DFT results

1. ZnBeTe2 (zinc beryllium telluride) (I-42d, no. 122): r2SCAN+rVV10 magnetic moment 0.00 μB per formula unit
2. BiIn2CrS6 (bismuth indium chromium sulfide) (P21/m, no. 11): r2SCAN+rVV10 magnetic moment 0.00 μB per formula unit
3. RhI3 (C2/m): r2SCAN+rVV10 magnetic moment 0.00 μB per formula unit
4. Mo-Pd-In compound Mo3Pd25In4 (P4mm, no. 99): r²SCAN magnetic moment 0.00 μB per formula unit
5. Tl2S (thallium sulfide) (P63/mmc, no. 194): HSE06+D3 magnetic moment 0.00 μB per formula unit
6. FeIn2O4(OH) (P3m1): r²SCAN magnetic moment 0.00 μB per formula unit
7. Rb2Pa(IO3)6 (R-3, no. 148): r²SCAN magnetic moment 1.00 μB per formula unit
8. cerussite (PbCO3): r2SCAN+rVV10 magnetic moment 0.00 μB per formula unit